DFT results

monoclinic CdCu$_2$S$_4$Sn (C2, #5) by PBEsol -> unit cell volume (Z = 2) 332.0 Å³, volume per atom 20.75 Å³
rhombohedral BrMg$_2$P (R-3m, #166) by r2SCAN -> unit cell volume (hexagonal axes, 12 atoms) 258.7 Å³
orthorhombic Al$_4$CuIr$_2$Ni (C222, #21) by PET-OMat-S (machine-learned potential) -> unit cell volume (Z = 2) 215.0 Å³
TaWS4 (P-6m2) by rev-vdW-DF2 -> unit-cell volume 110.7 Å³, number of atoms in the cell 6
CaCu5 (P6/mmm) by CHGNet 0.3.0 (machine-learned potential) -> unit-cell volume (6 atoms) 90.80 Å³
AgSn2 (P6/mmm) by PBE -> conventional cell volume 74.21 Å³, number of formula units Z 1
monoclinic Cd$_2$ClI$_5$Mn (Cm, #8) by rVV10 -> cell volume 614.5 Å³, number of atoms in the cell 18
rhombohedral CrO$_2$ (R-3m, #166) by r2SCAN -> unit cell volume (hexagonal axes, Z = 3) 98.55 Å³, volume per atom 10.95 Å³
tetragonal Cd$_3$GaPt$_4$ (I4/mmm, #139) by HSE12 -> volume of the unit cell 262.5 Å³, number of atoms in the cell 16
GaAl3P2Sb2 (R3m) by GAM -> unit cell volume (hexagonal axes) 612.0 Å³, number of formula units Z 3
WC-type BRu by revTPSS -> cell volume V 19.92 Å³, number of formula units Z 1
trigonal Au$_2$F$_6$Ti (P-31m, #162) by HSE06 (remark: doubtful: it relaxed to a cell whose proportions differ from the given one's by over 8%) -> unit-cell volume (9 atoms) 135.5 Å³